Calculated properties

r2SCAN meta-GGA run on Sr₂Ir₃PdGa₄ (P4̄m2, No. 115) finished: worst-axis ρ_0λ = 29.1 ×10⁻¹⁶ Ω m²